Computed values

r2SCAN meta-GGA predicts that BaMg$_2$Sn$_2$ intermetallic (space group P4/nmm) has a cell volume of 292.5 Å³ and a number of atoms in the cell of 10.

HSE06 hybrid DFT predicts that cadmium tin arsenide (CdSn$_2$As$_2$) (space group R$\bar{3}$m) has a cell volume (hexagonal axes, 15 atoms) of 369.5 Å³.

PET-OMat-S (machine-learned potential) predicts that NiPtGeSi (space group Pm) has a cell volume (8 atoms) of 116.3 Å³.

PBE+SOC gives MgS (space group F-43m) a cell volume of 189.0 Å³ and a number of atoms in the cell of 8.

SevenNet-0+D3(BJ) (machine-learned potential) predicts that HfZrO4 (space group Pmmn) has a cell volume of 134.9 Å³, a number of atoms in the cell of 12 and a volume per atom of 11.24 Å³.

r2SCAN meta-GGA gives ordered LiTa$_{0.5}$Nb$_{0.5}$O$_3$ (space group R3) a cell volume (hexagonal axes) of 316.2 Å³ and a number of atoms in the cell of 30.

r2SCAN meta-GGA predicts that Pt$_2$Zr$_4$CN (space group P$\bar{3}$m1) has a cell volume of 128.9 Å³ and a number of formula units Z of 1.

r2SCAN meta-GGA predicts that Sc$_3$TaCo$_4$ intermetallic (space group Pmmm) has a cell volume (Z = 1) of 121.6 Å³.

PET-MAD-S 1.6 (machine-learned potential) predicts that theta-Al$_2$O$_3$ has a cell volume (Z = 4) of 187.3 Å³.

SevenNet-l3i5 (machine-learned potential) gives KLiTa2O6 (space group R32) a cell volume (hexagonal axes, 30 atoms) of 372.2 Å³.

DFT-LDA predicts that Al$_2$PAs (space group R3m) has a cell volume (hexagonal axes) of 254.4 Å³ and a number of formula units Z of 3.

r2SCAN meta-GGA gives Ta$_2$MnAl$_3$ intermetallic (space group P6$_3$/mmc) a cell volume of 182.6 Å³, a number of atoms in the cell of 12 and a volume per atom of 15.22 Å³.

r2SCAN meta-GGA gives copper chromium tin selenide (CuCrSnSe$_4$) (space group Imma) a cell volume (28 atoms) of 618.8 Å³.

MACE-MPA-0 (machine-learned potential) gives iridium indium boride (Ir$_3$InB) (space group R$\bar{3}$m) a cell volume (hexagonal axes) of 442.8 Å³ and a number of atoms in the cell of 30.

DFT (PBE) predicts that VOsC2 (space group Pnma) has a cell volume (Z = 4) of 162.6 Å³.

PET-OMAD-S+D3(BJ) (machine-learned potential) gives lead fluoride (PbF$_4$) (space group I4/mmm) a cell volume (10 atoms) of 147.5 Å³.

rVV10 predicts that CdI2-type FeI$_2$ has a cell volume (Z = 1) of 95.09 Å³.

DFT (PBEsol) predicts that barium iridium arsenide (BaIr$_2$As$_2$) (space group I4/mmm) has a cell volume of 208.2 Å³ and a number of atoms in the cell of 10.

rVV10 predicts that SiSSe (space group C2/m) has a cell volume of 316.2 Å³ and a number of atoms in the cell of 12.

DFT (PBEsol) predicts that BaSiBi$_2$ (space group Cmcm) has a cell volume of 477.9 Å³, a number of formula units Z of 4 and a volume per atom of 29.87 Å³.

r2SCAN meta-GGA gives aluminum niobium oxide (Al$_4$Nb$_3$O$_{14}$) (space group P3) a cell volume of 214.6 Å³ and a number of formula units Z of 1.

GFN1-xTB (tight binding) predicts that In6P5Sb (space group Cm) has a cell volume of 663.6 Å³ and a number of formula units Z of 2.

BEEF-vdW gives VAu4 (space group Fmmm) a cell volume of 349.8 Å³ and a number of atoms in the cell of 20.

r2SCAN meta-GGA predicts that Ac3CoO6 (space group Cmc21) has a cell volume of 695.6 Å³ and a number of atoms in the cell of 40.